{"formula": "Cd3S2Se", "sg": "Immm", "xc": "PET-OMAD-S (machine-learned potential)", "cell volume per atom [Å3/atom]": 20.6}
{"formula": "Sc2Co5Zn5", "sg": "Pmmm", "xc": "r2SCAN", "cell volume per atom [Å3/atom]": 14.2}
{"formula": "Ra2YbSbO6", "sg": "Fm-3m", "xc": "r2SCAN shifted to the HSE06 gap", "direct absorption edge (α = 10 μm⁻¹) [eV]": 8.32, "absorption coefficient at 589 nm from direct transitions [per μm]": 0.00, "η_max of an ideal 0.5 μm thick solar cell (direct transitions only) [%]": 0.0}
{"formula": "FeNiRh6", "sg": "P4/mmm", "xc": "r2SCAN", "volume-specific absorption cross-section σ_abs/V of a small sphere in H₂O (400–700 nm) [μm²/μm³]": 7.9, "volume-specific absorption cross-section σ_abs/V of a small sphere in H₂O (700–1350 nm) [μm²/μm³]": 2.1}
{"formula": "LiP5", "sg": "Pna2_1", "xc": "HSE06 with spin–orbit coupling", "S (undoped, 900 K) [μV/K]": -262}
{"formula": "Ba2Mg12Zn5", "sg": "R-3m", "xc": "r2SCAN", "interband imaginary permittivity ε″ at 0.5 eV": 108, "interband imaginary permittivity ε″ at 0.75 eV": 59, "interband imaginary permittivity ε″ at 1 eV": 52, "interband imaginary permittivity ε″ at 1.25 eV": 44, "interband imaginary permittivity ε″ at 1.5 eV": 33, "interband imaginary permittivity ε″ at 2 eV": 19}
{"formula": "non-crystalline Mg0.58Al0.34Si0.08O1.25", "xc": "HSE06", "remark": "a learned potential made the glass", "computed electronic gap counting tail states [eV]": 4.762}
{"formula": "tulameenite (FePt2Cu)", "xc": "r2SCAN", "electron occupation of the 3d subshell per iron atom": 6.4, "occupied Fe 3d band centre relative to EF [eV]": -4.32, "electron occupation of the 5d subshell per platinum atom": 9.1, "occupied Pt 5d band centre relative to EF [eV]": -3.80, "electron occupation of the 3d subshell per copper atom": 9.7, "occupied Cu 3d band centre relative to EF [eV]": -2.84}
{"formula": "non-crystalline Ta–O (28.6 at.% Ta and 71.4 at.% O)", "case": "substitutional silicon on the oxygen site (Si_O), avg. over sites", "xc": "HSE06", "remark": "this method missed its lab check; a learned potential made the glass", "-2 → -1 charge transition level above the valence band top, atoms fixed in the relaxed structure of charge state -2 [eV]": 3.25, "EC − Et, vertical transition -2 → -1 [eV]": 1.64}
{"formula": "Na3OCl", "sg": "Pm-3m", "case": "substitutional sulfur on the chlorine site (S_Cl), under the most favorable growth conditions for the defect", "xc": "r2SCAN with HSE06 band edges", "remark": "further charges may be stable", "E_f(q = 0, EF = E_VBM) [eV]": 0.98, "E_f(q = -1, EF = E_VBM) [eV]": 2.33}
{"formula": "Ba4Mn2TiSnO11(100) surface", "sg": "P4_2/mmc", "xc": "r2SCAN", "remark": "may be polar", "γ_surf [J/m^2]": 1.01}
{"formula": "BeZnSn2As4", "sg": "I-4", "xc": "HSE06 with spin–orbit coupling", "intrinsic σ/τ along the a axis at 600 K [×10¹⁸ per Ω m s]": 8.1e-05, "intrinsic σ/τ along the a axis at 900 K [×10¹⁸ per Ω m s]": 0.0066, "intrinsic electrical conductivity in the c direction divided by the relaxation time at 600 K [×10¹⁸ per Ω m s]": 5.5e-05, "intrinsic electrical conductivity in the c direction divided by the relaxation time at 900 K [×10¹⁸ per Ω m s]": 0.0042}